## orthorhombic Pb3CdCl8 (space group C222)
r²SCAN shifted to the HSE06 gap with spin–orbit coupling results
theoretical onset–gap separation (E_onset − E_gap): 0.01 eV
energy at which direct absorption first reaches 10 per micrometre: 3.94 eV
α at 589 nm (direct transitions only): 0.00 per μm
ideal solar cell efficiency for a 0.5 μm thick absorber with direct absorption only: 7.9 %

## triclinic Ag4SF (space group P-1)
r²SCAN shifted to the HSE06 gap results
theoretical onset–gap separation (E_onset − E_gap): 0.69 eV
energy at which direct absorption first reaches 10 per micrometre: 1.49 eV
α at 589 nm (direct transitions only): 25 per μm
ideal solar cell efficiency for a 0.5 μm thick absorber with direct absorption only: 7.4 %

## tetragonal Zr2RuPtSb2 (space group I-42d)
r²SCAN shifted to the HSE06 gap results
theoretical onset–gap separation (E_onset − E_gap): 0.48 eV
energy at which direct absorption first reaches 10 per micrometre: 2.31 eV
α at 589 nm (direct transitions only): 0.34 per μm
ideal solar cell efficiency for a 0.5 μm thick absorber with direct absorption only: 15.4 %

## PtSnSe4 (space group P2/m)
r²SCAN+rVV10 shifted to the HSE06 gap results
theoretical onset–gap separation (E_onset − E_gap): 0.40 eV
energy at which direct absorption first reaches 10 per micrometre: 1.64 eV
α at 589 nm (direct transitions only): 23 per μm
ideal solar cell efficiency for a 0.5 μm thick absorber with direct absorption only: 19.9 %

## monoclinic RbKSe5 (space group Cm)
r²SCAN+rVV10 shifted to the HSE06 gap results
theoretical onset–gap separation (E_onset − E_gap): 0.35 eV
energy at which direct absorption first reaches 10 per micrometre: 2.00 eV
α at 589 nm (direct transitions only): 15 per μm
ideal solar cell efficiency for a 0.5 μm thick absorber with direct absorption only: 20.2 %

## C28H12F4N4O2S2 (space group P-1)
r²SCAN+rVV10 shifted to the HSE06 gap results
theoretical onset–gap separation (E_onset − E_gap): 0.03 eV
ideal solar cell efficiency for a 0.5 μm thick absorber with direct absorption only: 21.0 %

## monoclinic NaGa2PaBr8 (space group P2/m)
r²SCAN+rVV10 shifted to the HSE06 gap results
theoretical onset–gap separation (E_onset − E_gap): 0.23 eV
energy at which direct absorption first reaches 10 per micrometre: 2.08 eV
α at 589 nm (direct transitions only): 11 per μm
ideal solar cell efficiency for a 0.5 μm thick absorber with direct absorption only: 23.9 %

## trigonal Sc2CF2 (space group P-3m1)
r²SCAN+rVV10 shifted to the HSE06 gap results
theoretical onset–gap separation (E_onset − E_gap): 0.53 eV
energy at which direct absorption first reaches 10 per micrometre: 2.44 eV
α at 589 nm (direct transitions only): 0.00 per μm
ideal solar cell efficiency for a 0.5 μm thick absorber with direct absorption only: 10.9 %

## tetragonal LiCoPdF6 (space group P4_2nm)
r²SCAN+U shifted to the HSE06 gap results
theoretical onset–gap separation (E_onset − E_gap): 0.02 eV
energy at which direct absorption first reaches 10 per micrometre: 2.35 eV
α at 589 nm (direct transitions only): 1.7 per μm
ideal solar cell efficiency for a 0.5 μm thick absorber with direct absorption only: 28.1 %

## hexagonal YZn3Sb3 (space group P6_3/mmc)
r²SCAN+rVV10 shifted to the HSE06 gap results
theoretical onset–gap separation (E_onset − E_gap): 0.80 eV
energy at which direct absorption first reaches 10 per micrometre: 1.51 eV
α at 589 nm (direct transitions only): 35 per μm
ideal solar cell efficiency for a 0.5 μm thick absorber with direct absorption only: 2.0 %

## monoclinic Rb2Er2PaS6 (space group C2/m)
r²SCAN+rVV10 shifted to the HSE06 gap results
remark: 4f levels left out
theoretical onset–gap separation (E_onset − E_gap): 0.03 eV
energy at which direct absorption first reaches 10 per micrometre: 4.73 eV
α at 589 nm (direct transitions only): 3.8 per μm
ideal solar cell efficiency for a 0.5 μm thick absorber with direct absorption only: 17.9 %

## NaFeUN3 (space group P21/m)
r²SCAN shifted to the HSE06 gap results
theoretical onset–gap separation (E_onset − E_gap): 0.08 eV
energy at which direct absorption first reaches 10 per micrometre: 2.56 eV
α at 589 nm (direct transitions only): 0.00 per μm
ideal solar cell efficiency for a 0.5 μm thick absorber with direct absorption only: 14.5 %

## rhombohedral BaF4 (space group R-3m)
r²SCAN shifted to the HSE06 gap results
theoretical onset–gap separation (E_onset − E_gap): 0.00 eV
energy at which direct absorption first reaches 10 per micrometre: 3.13 eV
α at 589 nm (direct transitions only): 0.00 per μm
ideal solar cell efficiency for a 0.5 μm thick absorber with direct absorption only: 3.2 %

## rhombohedral CdIn4P4Se (space group R3m)
r²SCAN+rVV10 shifted to the HSE06 gap results
theoretical onset–gap separation (E_onset − E_gap): 0.10 eV
energy at which direct absorption first reaches 10 per micrometre: 2.62 eV
α at 589 nm (direct transitions only): 5.2 per μm
ideal solar cell efficiency for a 0.5 μm thick absorber with direct absorption only: 29.7 %

## Cu2FeGeS4 (space group Pmn21)
r²SCAN shifted to the HSE06 gap results
theoretical onset–gap separation (E_onset − E_gap): 0.00 eV
energy at which direct absorption first reaches 10 per micrometre: 2.20 eV
α at 589 nm (direct transitions only): 4.4 per μm
ideal solar cell efficiency for a 0.5 μm thick absorber with direct absorption only: 21.1 %

## trigonal Li3LuP2 (space group P-3m1)
r²SCAN shifted to the HSE06 gap results
theoretical onset–gap separation (E_onset − E_gap): 1.21 eV
energy at which direct absorption first reaches 10 per micrometre: 2.21 eV
α at 589 nm (direct transitions only): 7.3 per μm
ideal solar cell efficiency for a 0.5 μm thick absorber with direct absorption only: 6.4 %